Computed values

When Ta<sub>5</sub>VIr<sub>2</sub> in P-4m2, #115 is calculated with r²SCAN, the unit cell volume is 131.5 Å³ and the number of formula units Z is 1.
When Y2Sc2GeBiTe2 in P2/m is calculated with HSE, the cell volume V is 216.3 Å³ and the number of atoms in the cell is 8.
When InAl2P3 in P3m1 is calculated with PET-OMAD-S+D3(BJ) (machine-learned potential), the unit cell volume is 128.7 Å³ and the number of atoms in the cell is 6.
When SnIn<sub>2</sub>GeN<sub>4</sub> in I-42m, #121 is calculated with HSE, the cell volume is 240.1 Å³, the number of atoms in the cell is 16 and the volume per atom is 15.01 Å³.
When Ta<sub>5</sub>Co in Cmmm, #65 is calculated with HSE, the volume of the unit cell (Z = 2) is 204.5 Å³ and the volume per atom is 17.04 Å³.
We ran r²SCAN on Hf<sub>2</sub>PdNi<sub>3</sub>Al<sub>2</sub> in P-4m2, #115 and found that its cell volume V is 115.6 Å³ and its number of formula units Z is 1.
We ran PET-OMat-S (machine-learned potential) on B1 lead monosulfide and found that its volume of the unit cell is 216.4 Å³, its number of formula units Z is 4 and its volume per atom is 27.05 Å³.
When MoCu<sub>3</sub> in Pmmn, #59 is calculated with GGA-PBEsol, the unit-cell volume (Z = 2) is 99.95 Å³.
When Li<sub>6</sub>HfZr<sub>2</sub>N<sub>6</sub> in P-31m, #162 is calculated with r²SCAN, the unit cell volume (Z = 1) is 150.4 Å³ and the volume per atom is 10.03 Å³.
We ran SevenNet-l3i5+D3(BJ) (machine-learned potential) on H2O in P42nm and found that its conventional cell volume is 37.06 Å³ and its number of atoms in the cell is 6.
We ran GGA-PBE on Y<sub>3</sub>FeAs<sub>3</sub> in Cmce, #64 and found that its unit cell volume is 1267 Å³, its number of formula units Z is 8 and its volume per atom is 22.62 Å³.
When GeSbTe<sub>3</sub> in R-3, #148 is calculated with SevenNet-l3i5+D3(BJ) (machine-learned potential), the unit-cell volume (hexagonal axes, 30 atoms) is 925.1 Å³ and the volume per atom is 30.84 Å³.
When BaZnPtTe3 in Pmc21 is calculated with r²SCAN, the unit cell volume is 2174 Å³ and the number of formula units Z is 12.
We ran PET-MAD-S 1.6+D3(BJ) (machine-learned potential) on Mg<sub>2</sub>CdO<sub>3</sub> in C2/m, #12 and found that its unit cell volume is 251.4 Å³ and its number of atoms in the cell is 24.
When HfPd<sub>14</sub>In in P4/mmm, #123 is calculated with r²SCAN, the volume of the conventional unit cell (Z = 1) is 246.9 Å³ and the volume per atom is 15.43 Å³.
We ran GGA-PBEsol on CdZrO<sub>2</sub>Se in P4/mmm, #123 and found that its unit cell volume is 90.16 Å³ and its number of formula units Z is 1.
We ran r2SCAN+rVV10 on RuRhSb<sub>2</sub> in P2<sub>1</sub>/m, #11 and found that its unit cell volume is 146.6 Å³ and its number of formula units Z is 2.
We ran GGA-PBE on CaFe<sub>6</sub>Bi<sub>2</sub> in P3m1, #156 and found that its volume of the unit cell (18 atoms) is 302.0 Å³.
We ran r²SCAN on LiMnF4 in P21/c and found that its unit cell volume is 130.6 Å³ and its number of atoms in the cell is 12.
When CaAg2ZnF8 in C2/m is calculated with PET-MAD-S 1.6 (machine-learned potential), the cell volume is 343.6 Å³ and the number of formula units Z is 2.
When HfOsSi in P-62m, #189 is calculated with GGA-PBEsol, the volume of the unit cell is 138.6 Å³, the number of formula units Z is 3 and the volume per atom is 15.40 Å³.
When InTi2N in P63/mmc is calculated with GGA-PBE, the volume of the conventional unit cell is 116.4 Å³ and the number of formula units Z is 2.
When MgFeIr<sub>2</sub> in Fm-3m, #225 is calculated with SOGGA, the unit cell volume (16 atoms) is 217.6 Å³.
We ran r²SCAN on monoclinic neodymium orthoniobate and found that its conventional cell volume is 321.8 Å³ and its number of formula units Z is 4.
We ran GGA-PBEsol on Zr<sub>2</sub>VC<sub>3</sub> in P-3m1, #164 and found that its unit cell volume is 68.01 Å³ and its number of atoms in the cell is 6.
When NH<sub>4</sub>Cd<sub>2</sub>F<sub>5</sub> in Pnma, #62 is calculated with r²SCAN, the cell volume V is 489.6 Å³ and the number of formula units Z is 4.
We ran DFT-LDA on NiVP<sub>2</sub> in P6<sub>3</sub>/mmc, #194 and found that its unit-cell volume (8 atoms) is 98.77 Å³.
We ran PBEsol+D3(BJ) on CdS in P42/mnm and found that its unit cell volume (Z = 4) is 199.3 Å³.
When 2H-moly disulfide is calculated with r2SCAN+rVV10, the unit cell volume (6 atoms) is 108.4 Å³.
When TiAg<sub>2</sub>Al in Fm-3m, #225 is calculated with r2SCAN+rVV10, the unit cell volume (Z = 4) is 260.1 Å³.
When BaIn<sub>2</sub>Ge<sub>2</sub> in P-3m1, #164 is calculated with r²SCAN, the volume of the conventional unit cell (5 atoms) is 142.6 Å³.
When Mo<sub>3</sub>Ru<sub>4</sub>NiB<sub>2</sub> in P4/mbm, #127 is calculated with GGA-PBE, the cell volume is 250.8 Å³ and the number of atoms in the cell is 20.